Calculated properties

Nb3Rh2Pd (P4/mmm, no. 123) | r2SCAN | mean Bader charge (Nb) 0.99 e | mean Bader charge (Rh) -1.02 e | mean Bader charge (Pd) -0.91 e
La3MnAlS7 (P63, no. 173) | r2SCAN | mean Bader charge (La) 1.96 e | mean Bader charge (Mn) 1.21 e | mean Bader charge (Al) 2.35 e | mean Bader charge (S) -1.35 e
Cr2AlB6 (P6/mmm, no. 191) | r2SCAN | mean Bader charge (Cr) 1.10 e | mean Bader charge (Al) 2.45 e | mean Bader charge (B) -0.77 e
Sc2GeTe (R3m) | r2SCAN | mean Bader charge (Sc) 1.59 e | mean Bader charge (Ge) -1.89 e | mean Bader charge (Te) -1.28 e
Ba4Fe2WMoO12 (C2, no. 5) | r²SCAN+U | mean Bader charge (Ba) 1.60 e | mean Bader charge (Fe) 1.52 e | mean Bader charge (W) 3.14 e | mean Bader charge (Mo) 2.85 e | mean Bader charge (O) -1.29 e
FeTaSe4 (Pmn21, no. 31) | r²SCAN+rVV10 | mean Bader charge (Fe) 0.64 e | mean Bader charge (Ta) 1.79 e | mean Bader charge (Se) -0.61 e
Zr2Pt9Ag (P4/mmm, no. 123) | r2SCAN | mean Bader charge (Zr) 1.96 e | mean Bader charge (Pt) -0.47 e | mean Bader charge (Ag) 0.29 e
BaYAu2Sb2 (P-3m1, no. 164) | r²SCAN+rVV10 | mean Bader charge (Ba) 1.30 e | mean Bader charge (Y) 1.78 e | mean Bader charge (Au) -1.07 e | mean Bader charge (Sb) -0.47 e
W2Fe3Co (P63/mmc) | r2SCAN | mean Bader charge (W) 0.27 e | mean Bader charge (Fe) -0.06 e | mean Bader charge (Co) -0.37 e
DyIrIn (P-62m, no. 189) | r2SCAN | mean Bader charge (Dy) 1.60 e | mean Bader charge (Ir) -1.79 e | mean Bader charge (In) 0.19 e
ScNi2Ge2Si (I4/mmm, no. 139) | r2SCAN | mean Bader charge (Sc) 1.64 e | mean Bader charge (Ni) -0.72 e | mean Bader charge (Ge) -0.06 e | mean Bader charge (Si) -0.08 e
CaFe2O4-type BaHo2O4 | r2SCAN | mean Bader charge (Ba) 1.51 e | mean Bader charge (Ho) 2.15 e | mean Bader charge (O) -1.45 e
ErHg2 (P6/mmm, no. 191) | r2SCAN | mean Bader charge (Er) 1.58 e | mean Bader charge (Hg) -0.79 e
CoAl6 (Cmcm, no. 63) | r2SCAN | mean Bader charge (Co) -4.45 e | mean Bader charge (Al) 0.74 e
TlCr2SnO8 (C2/m, no. 12) | r²SCAN+U | mean Bader charge (Tl) 0.91 e | mean Bader charge (Cr) 2.17 e | mean Bader charge (Sn) 2.64 e | mean Bader charge (O) -0.99 e
Au2SnGe (R-3m) | r2SCAN | mean Bader charge (Au) -0.64 e | mean Bader charge (Sn) 0.80 e | mean Bader charge (Ge) 0.48 e
Pt3CrO8 (P63mc, no. 186) | r2SCAN | mean Bader charge (Pt) 1.66 e | mean Bader charge (Cr) 1.98 e | mean Bader charge (O) -0.87 e
V12Si3As (Pmmm, no. 47) | r2SCAN | mean Bader charge (V) 0.49 e | mean Bader charge (Si) -1.46 e | mean Bader charge (As) -1.52 e
NaAg2ZnF6 (P21/c, no. 14) | r2SCAN | mean Bader charge (Na) 0.90 e | mean Bader charge (Ag) 1.04 e | mean Bader charge (Zn) 1.51 e | mean Bader charge (F) -0.75 e
Cs2NaHoCl6 (Fm-3m, no. 225) | r²SCAN+rVV10 | mean Bader charge (Cs) 0.88 e | mean Bader charge (Na) 0.88 e | mean Bader charge (Ho) 2.12 e | mean Bader charge (Cl) -0.79 e
Ga3HfCl7 (Cm, no. 8) | r²SCAN+rVV10 | mean Bader charge (Ga) 0.76 e | mean Bader charge (Hf) 2.48 e | mean Bader charge (Cl) -0.68 e
ErCo9Si2 (I41/amd) | r2SCAN | mean Bader charge (Er) 1.69 e | mean Bader charge (Co) -0.22 e | mean Bader charge (Si) 0.15 e
BiSnF7 (P21/c, no. 14) | r2SCAN | mean Bader charge (Bi) 2.37 e | mean Bader charge (Sn) 2.87 e | mean Bader charge (F) -0.75 e
ZrTi5C3 (C2/m, no. 12) | r2SCAN | mean Bader charge (Zr) 1.29 e | mean Bader charge (Ti) 1.19 e | mean Bader charge (C) -2.42 e
pyrite-type PtBi2 (Pa-3, no. 205) | r²SCAN+rVV10 | mean Bader charge (Pt) -0.84 e | mean Bader charge (Bi) 0.42 e
Sc4Se2S (Cmmm, no. 65) | r2SCAN | mean Bader charge (Sc) 1.34 e | mean Bader charge (Se) -1.79 e | mean Bader charge (S) -1.76 e
Zr8Cu3Zn (P4/mmm, no. 123) | r2SCAN | mean Bader charge (Cu) -1.27 e | mean Bader charge (Zn) -1.19 e
Zr2NiAl5 (Pbam) | r2SCAN | mean Bader charge (Zr) 0.92 e | mean Bader charge (Ni) -1.24 e | mean Bader charge (Al) -0.12 e
MnTiO4 (I-4m2) | r²SCAN+U | mean Bader charge (Mn) 2.06 e | mean Bader charge (Ti) 2.41 e | mean Bader charge (O) -1.12 e
BaCuF4 (I4/mcm) | r²SCAN+U | mean Bader charge (Ba) 1.74 e | mean Bader charge (Cu) 1.39 e | mean Bader charge (F) -0.78 e
Sr4In5Sn6 (Cmc21, no. 36) | r2SCAN | mean Bader charge (Sr) 1.38 e | mean Bader charge (In) -0.02 e | mean Bader charge (Sn) -0.90 e
TiSiS (P4/nmm, no. 129) | r2SCAN | mean Bader charge (Ti) 1.57 e | mean Bader charge (Si) -0.49 e | mean Bader charge (S) -1.08 e